Computed values

rhombohedral C1 Ga1 Zr2 [R-3m, no. 166] was studied in DFT (PBEsol), where its mean ρ0 × λ over crystal directions equals 17.05 10⁻¹⁶ Ω m², its basal-plane ρλ equals 13.32 10⁻¹⁶ Ω m², its c-axis resistivity–mean free path product equals 38.82 10⁻¹⁶ Ω m², its Poisson's ratio from the Hill-averaged bulk and shear moduli equals 0.246, its longitudinal wave velocity of the polycrystalline aggregate equals 6.075 km/s and its transverse wave speed cT in a polycrystalline solid equals 3.526 km/s.
rhombohedral Ir4 P4 Se3 Te1 [R3, no. 146] was studied in DFT (PBEsol), where its formation enthalpy equals -0.64 eV per atom.
o-MgB12C2 (300 K) was studied in DFT (r2SCAN), where its frequency at 50% cumulative lattice thermal conductivity for 100 nm grains equals 280 cm^-1 and its frequency at 90% cumulative lattice thermal conductivity for 100 nm grains equals 520 cm^-1.
Within DFT (r2SCAN), a random alloy of Ta3BGa [P4/mbm, no. 127] is found to have a mixing enthalpy ΔH_mix of 108.0 meV/atom, an Ω (regular solution model) of 1.080 eV per shared site, a ρ_calc of 14.25 g/cm³ and a relative volume deviation from Vegard's law of 0.8 %.